With r2SCAN+rVV10, we obtain for Ta2O5(110) covered by Ta(110) (remark: this method failed a lab check: a work of adhesion's change between two substrates) a work of separation W_sep of 2.00 J/m², a work of adhesion (lesser of the work of separation and twice the metal surface energy) of 2.00 J/m² and a wetting angle of 108 deg. With r2SCAN+SOC, we obtain for electrons in Sr3InRhO6 (R-3c) a Seebeck coefficient α for a doping density of 1e+18/cm³ at room temperature of -390 uV/K, a Seebeck coefficient α for a doping density of 1e+19/cm³ at room temperature of -201 uV/K, a Seebeck coefficient α for a doping density of 1e+20/cm³ at room temperature of -63 uV/K and a Seebeck coefficient α for a doping density of 1e+21/cm³ at room temperature of 6 uV/K.